Calculated properties

r2SCAN meta-GGA run on Ti3In2TeO12 (space group C2, No. 5) finished: cell volume (36 atoms) = 411.8 Å³
r2SCAN meta-GGA run on W2V3 (space group C2/m, No. 12) finished: cell volume (Z = 4) = 285.8 Å³
PET-OMat-S (machine-learned potential) run on ScLa7 (space group P-6m2, No. 187) finished: cell volume (Z = 1) = 286.1 Å³
r2SCAN meta-GGA run on PuCsO4 (space group P4/mbm, No. 127) finished: cell volume (Z = 2) = 229.0 Å³, volume per atom = 19.08 Å³
r2SCAN meta-GGA run on Pt3Fe5 (space group I-4m2, No. 119) finished: cell volume = 216.1 Å³, number of atoms in the cell = 16
r²SCAN+rVV10 run on ScYO2 (space group R-3m, No. 166) finished: cell volume (hexagonal axes) = 199.0 Å³, number of formula units Z = 3, volume per atom = 16.58 Å³
DFT (PBE) run on TaSbNbVO10 (space group Pm) finished: cell volume (Z = 1) = 227.4 Å³, volume per atom = 16.25 Å³
SevenNet-l3i5 (machine-learned potential) run on Hf4Ta4MnFe7 (space group P-43m) finished: cell volume (Z = 1) = 237.1 Å³
DFT (PBE) run on CdBa4Ge6 (space group P-6m2, No. 187) finished: cell volume = 339.6 Å³, number of formula units Z = 1, volume per atom = 30.87 Å³
DFT-LDA run on LiC2S2 (space group C2/m, No. 12) finished: cell volume = 335.2 Å³, number of atoms in the cell = 20
r2SCAN meta-GGA run on AlPtSr (space group P4/nmm, No. 129) finished: cell volume (6 atoms) = 140.9 Å³
CHGNet 0.3.0 (machine-learned potential) run on Ruddlesden-Popper Ba2SnO4 (space group I4/mmm) finished: cell volume (14 atoms) = 239.3 Å³
DFT (PBEsol) run on SnMg2GeP4 (space group I-4, No. 82) finished: cell volume = 373.6 Å³, number of atoms in the cell = 16
r2SCAN meta-GGA run on Mo6BiY35O72 (space group P1, No. 1) finished: cell volume (114 atoms) = 1540 Å³
r2SCAN meta-GGA run on Ga16Co3Sm4 (space group P4/mmm, No. 123) finished: cell volume (23 atoms) = 404.1 Å³
r2SCAN meta-GGA run on In5Au2Sr (space group Immm, No. 71) finished: cell volume = 396.3 Å³, number of formula units Z = 2
DFT (PBEsol) run on InRu2W (space group Fm-3m, No. 225) finished: cell volume = 244.6 Å³, number of formula units Z = 4
DFT (PBEsol) run on AlIn3P2Sb2 (space group Amm2, No. 38) finished: cell volume (32 atoms) = 906.1 Å³
MACE-MPA-0 (machine-learned potential) run on NiPd2CoFe2 (space group P4mm, No. 99) finished: cell volume (Z = 1) = 78.33 Å³
r²SCAN+rVV10 run on wurtzite AlAs finished: cell volume = 90.92 Å³, number of formula units Z = 2
N12 run on SnAl2SrBa2Se9 (space group P-3m1, No. 164) finished: cell volume (15 atoms) = 391.7 Å³
AM05 run on Al4Ga2P3Sb3 (space group Pmm2, No. 25) finished: cell volume (Z = 1) = 297.5 Å³
r2SCAN meta-GGA run on W4Co8NiPt3 (space group I4/mmm) finished: cell volume = 396.3 Å³, number of atoms in the cell = 32, volume per atom = 12.38 Å³
PET-OMat-S+D3(BJ) (machine-learned potential) run on Al2LuYO6 (space group P-3m1, No. 164) finished: cell volume (10 atoms) = 114.9 Å³